DFT results

When Ga4SnO8 (C2/m, #12) is calculated with DFT (PBEsol), the lowest zone-center optical phonon frequency (negative if imaginary) is 102.2 cm-1, the average ε∞ is 4.021 and the n_avg (long-wavelength limit, mean over directions) is 2.005.

When PtSi (P4/nmm, #129) is calculated with PET-OMat-S (machine-learned potential), the lowest zone-center optical phonon frequency (negative if imaginary) is 91.71 cm-1.

We ran hybrid DFT (HSE06) on SrMgScPt2 (I-4m2, #119) (at the lattice parameters of SrMgTiPt2) and found that its lowest zone-center optical phonon frequency (negative if imaginary) is 93.71 cm-1.

When ZnIn2PbCl6 (R3) is calculated with DFT (PBEsol), the lowest zone-center optical phonon frequency (negative if imaginary) is 35.52 cm-1, the average ε∞ is 4.679 and the n_avg (long-wavelength limit, mean over directions) is 2.163.

When Ni4ZnCuAl2 (Cmmm) is calculated with hybrid DFT (HSE06), the lowest zone-center optical phonon frequency (negative if imaginary) is 94.15 cm-1.

When Fe4CoAl2 (R-3m, #166) is calculated with MACE-MPA-0 (machine-learned potential), the lowest zone-center optical phonon frequency (negative if imaginary) is 149.2 cm-1.

When NbSiP (P4/nmm) (+4.5% shear strain between [001] and [110]) is calculated with DFT (PBEsol), the lowest zone-center optical phonon frequency (negative if imaginary) is 132.4 cm-1.

When CaMgIn2I6 (Pm, #6) is calculated with r²SCAN+rVV10, the lowest zone-center optical phonon frequency (negative if imaginary) is 30.54 cm-1.

We ran DFT (PBEsol) on ordered Mg0.2Cd0.4Zn0.4Se (Imm2, #44) and found that its lowest zone-center optical phonon frequency (negative if imaginary) is 36.11 cm-1.

We ran DFT (LDA) on VRu2Si (P4/mmm, #123) and found that its lowest zone-center optical phonon frequency (negative if imaginary) is 150.0 cm-1.

When Mn2FeMoO6 (R3, #146) is calculated with DFT (PBEsol) (remark: doubtful), the lowest zone-center optical phonon frequency (negative if imaginary) is 113.5 cm-1.

When Pd3Ga2 (I4/mmm, #139) is calculated with hybrid DFT (HSE06), the lowest zone-center optical phonon frequency (negative if imaginary) is 69.83 cm-1.

We ran HSE12 on ScPt2Ga (P4/mmm) and found that its lowest zone-center optical phonon frequency (negative if imaginary) is 90.90 cm-1.

We ran DFT (PBEsol) on In5AlSb6 (P-4m2) and found that its lowest zone-center optical phonon frequency (negative if imaginary) is 31.20 cm-1, its mean phonon thermal conductivity κph at a temperature of 300 K is 8.672 W/(m·K), its in-plane (⊥ c) lattice thermal conductivity at 300 K is 9.516 W/(m·K) and its κl,avg (300 K, no isotope scattering) is 8.715 W/(m·K).

We ran SevenNet-l3i5 (machine-learned potential) on Li2BaSnO4 (I-42m) and found that its lowest zone-center optical phonon frequency (negative if imaginary) is 126.2 cm-1.

We ran SevenNet-0 (machine-learned potential) on hexagonal YSi2 (+2.4% [1-100] uniaxial strain) and found that its lowest zone-center optical phonon frequency (negative if imaginary) is -51.19 cm-1.

When WCr3Al2C2 (P3m1, #156) is calculated with PET-OMat-S (machine-learned potential), the lowest zone-center optical phonon frequency (negative if imaginary) is 75.79 cm-1.

We ran DFT (PBEsol) on ordered Rb0.5K0.5O3 (C2/m, #12) and found that its lowest zone-center optical phonon frequency (negative if imaginary) is 38.66 cm-1.

We ran r²SCAN+D3(BJ) on Hg3As2I2 (C2/m) (at 1 GPa) and found that its lowest zone-center optical phonon frequency (negative if imaginary) is 27.56 cm-1.

We ran hybrid DFT (HSE06) on YAgOS (R-3m, #166) and found that its lowest zone-center optical phonon frequency (negative if imaginary) is 78.13 cm-1.

When RhSn (P63/mmc, #194) is calculated with hybrid DFT (HSE06), the lowest zone-center optical phonon frequency (negative if imaginary) is 147.0 cm-1.

When CrNbWN3 (P3m1, #156) is calculated with DFT (PBEsol) (remark: not the ground state; doubtful), the lowest zone-center optical phonon frequency (negative if imaginary) is 130.9 cm-1.

We ran DFT (PBEsol) on TiPt6Pd (P4/mmm) and found that its lowest zone-center optical phonon frequency (negative if imaginary) is 88.04 cm-1.

When WRh2Cu (Pmmm, #47) is calculated with SOGGA11, the lowest zone-center optical phonon frequency (negative if imaginary) is 86.42 cm-1.